Simulation summary

| Crystal | Space group | Functional | Result |
|---|---|---|---|
| CrTi₂ | I4/mmm | PET-OMat-S (machine-learned potential) | conventional cell volume 91.26 Å³; number of atoms in the cell 6; volume per atom 15.21 Å³ |
| GeO₄Si | Cmmm | r2SCAN meta-GGA | conventional cell volume 102.4 Å³; number of formula units Z 2; volume per atom 8.530 Å³ |
| O₆Sr₂TiZr | I4/m | PET-MAD-S 1.6+D3(BJ) (machine-learned potential) | conventional cell volume 255.1 Å³; number of formula units Z 2 |
| Br₃ClCs₂Hg | Immm | DFT-LDA | conventional cell volume 495.6 Å³; number of atoms in the cell 14 |